Computed values

Task: estimate the PBEsol+DMFT result for Ni6Ga4AlSn (I4/mmm).
Answer: coefficient of the T-linear term in the electronic heat capacity 11.26 mJ/(mol K²)

Q: What does PBEsol+DMFT give for NbCrN (P4/nmm, no. 129)?
A: The coefficient of the T-linear term in the electronic heat capacity is 3.195 mJ/(mol K²).

Q: What does PBEsol+DMFT give for Ti3Si (Fm-3m)?
A: The coefficient of the T-linear term in the electronic heat capacity is 33.212 mJ/(mol K²).

Q: What does PBEsol+DMFT give for MnCu4Al5 (P4/mmm) (-1.5% biaxial strain in the (100) plane)?
A: The coefficient of the T-linear term in the electronic heat capacity is 29.01 mJ/(mol K²).

Q: What does PBEsol+DMFT give for CsRbV2As4 (F-43m, no. 216)?
A: The coefficient of the T-linear term in the electronic heat capacity is 10.360 mJ/(mol K²).

Task: estimate the PBEsol+DMFT result for LaVN2 (P3121).
Answer: coefficient of the T-linear term in the electronic heat capacity 5.736 mJ/(mol K²)

Q: What does PBEsol+DMFT give for CaRu2Ga3 (Cmcm, no. 63)?
A: The coefficient of the T-linear term in the electronic heat capacity is 7.680 mJ/(mol K²).

Measurements on unstrained Pt0.5Ni0.5 (alloy, disordered fcc, Fm-3m) find a Sommerfeld coefficient of 12.81 mJ/(mol K²) (polycrystal, disordered, low-temperature specific heat).
Q: What does PBEsol+DMFT give for NiPt (R-3m, no. 166) ((10-10) biaxial strain, ε = +0.75%)?
A: The coefficient of the T-linear term in the electronic heat capacity is 24.42 mJ/(mol K²).